Simulation summary

PbCd6O8 (space group Fm-3m)
functional: r2SCAN
volume of the conventional unit cell: 836.4 Å³
number of formula units Z: 4
volume per atom: 13.94 Å³

Al₂Ga₂NP₃ (space group P3m1, no. 156)
functional: SevenNet-0 (machine-learned potential)
volume of the conventional unit cell: 145.7 Å³
number of formula units Z: 1

Ag₂K₄SbAs (space group Amm2, no. 38)
functional: SevenNet-l3i5 (machine-learned potential)
volume of the conventional unit cell: 530.9 Å³
number of formula units Z: 2

intermetallic Nb₇Ga (space group Im3̄m, no. 229)
functional: r2SCAN
volume of the conventional unit cell: 282.4 Å³
number of formula units Z: 2
volume per atom: 17.65 Å³

CaMg2Ir (space group Cmcm)
functional: PET-OMAD-S (machine-learned potential)
volume of the conventional unit cell (Z = 4): 345.0 Å³

Cu₂BiBS₄ (space group I4̄, no. 82)
functional: HSE06
volume of the conventional unit cell (16 atoms): 305.9 Å³

intermetallic TbAg₈Al₄ (space group I4/mmm, no. 139)
functional: r2SCAN
volume of the conventional unit cell (26 atoms): 474.2 Å³

intermetallic Sr₂Pt₃LiBi₄ (space group P4̄m2, no. 115)
functional: r2SCAN+SOC
volume of the conventional unit cell: 257.3 Å³
number of atoms in the cell: 10

molybdenum trisulfide (space group Imma, no. 74)
functional: PBEsol
volume of the conventional unit cell: 297.4 Å³
number of atoms in the cell: 16

intermetallic HfPd₅ (space group Cmmm, no. 65)
functional: PET-OMat-S (machine-learned potential)
volume of the conventional unit cell: 190.7 Å³
number of formula units Z: 2

BaLaMoO4 (space group I4mm)
functional: r2SCAN
volume of the conventional unit cell: 212.7 Å³
number of formula units Z: 2
volume per atom: 15.19 Å³

Rb₃GeS₃ (space group C2/m, no. 12)
functional: r2SCAN
volume of the conventional unit cell: 882.3 Å³
number of atoms in the cell: 28
volume per atom: 31.51 Å³

Li₂TaBiO₆ (lithium tantalum bismuth oxide) (space group R3, no. 146)
functional: HSE06
volume of the conventional unit cell (hexagonal axes, 30 atoms): 327.3 Å³

half-Heusler lanthanum platinum bismuthide
functional: PBE
volume of the conventional unit cell (12 atoms): 338.3 Å³
volume per atom: 28.19 Å³

MnCr₂Se₄ (manganese chromium selenide) (space group C2/m, no. 12)
functional: r2SCAN
volume of the conventional unit cell: 286.9 Å³
number of formula units Z: 2

In2Al4N5P (space group P3m1)
functional: BEEF-vdW
volume of the conventional unit cell: 166.4 Å³
number of formula units Z: 1

Cs₅P₅Se₁₂ (space group P4̄, no. 81)
functional: LDA
volume of the conventional unit cell (44 atoms): 1335 Å³

intermetallic Li₅Sr₂Ga₁₂ (space group R3̄m, no. 166)
functional: r2SCAN
volume of the conventional unit cell (hexagonal axes, 57 atoms): 1029 Å³

fcc titanium
functional: PET-OMAD-S (machine-learned potential)
volume of the conventional unit cell: 66.66 Å³
number of atoms in the cell: 4
volume per atom: 16.66 Å³

TlPbBr₃ (thallium lead bromide) (space group Pnma, no. 62)
functional: r2SCAN
volume of the conventional unit cell (Z = 4): 677.0 Å³

SnSi₂Ge₃ (space group C2/m, no. 12)
functional: SevenNet-0 (machine-learned potential)
volume of the conventional unit cell: 581.5 Å³
number of formula units Z: 4
volume per atom: 24.23 Å³

SnTiO₃ (tin titanium oxide) (space group I4/m, no. 87)
functional: r2SCAN
volume of the conventional unit cell: 575.5 Å³
number of formula units Z: 8

Ni₂Zr₂GeSb (space group I4̄2d, no. 122)
functional: r2SCAN
volume of the conventional unit cell: 429.8 Å³
number of atoms in the cell: 24
volume per atom: 17.91 Å³

intermetallic Al₄ZnGa (space group P4/mmm, no. 123)
functional: HSE06
volume of the conventional unit cell (Z = 1): 97.84 Å³
volume per atom: 16.31 Å³

Ca3CoRhO6 (space group P-1)
functional: r2SCAN+U
volume of the conventional unit cell: 261.1 Å³
number of formula units Z: 2

intermetallic CrCu₃ (space group Pmmn, no. 59)
functional: PET-OMat-S (machine-learned potential)
volume of the conventional unit cell: 100.5 Å³
number of atoms in the cell: 8
volume per atom: 12.56 Å³

ordered HfSi₁.₂₅Ge₀.₇₅ (space group Cm, no. 8)
functional: HSE06
volume of the conventional unit cell (24 atoms): 403.3 Å³

In₃ZnAsSe₄ (space group P1, no. 1)
functional: r2SCAN+rVV10
volume of the conventional unit cell (9 atoms): 245.5 Å³

Ge₂H₆Zn (space group P2₁/c, no. 14)
functional: HSE06+D3
volume of the conventional unit cell: 256.8 Å³
number of atoms in the cell: 18

Zn₄PTe₂Br (space group Pmm2, no. 25)
functional: PBE
volume of the conventional unit cell (8 atoms): 218.9 Å³
volume per atom: 27.37 Å³

Cd₂Si₂As₃P (space group C2, no. 5)
functional: HSE06
volume of the conventional unit cell: 372.0 Å³
number of formula units Z: 2

CdMg2S2Se (space group Cm)
functional: PET-OMAD-S (machine-learned potential)
volume of the conventional unit cell: 292.6 Å³
number of atoms in the cell: 12
volume per atom: 24.38 Å³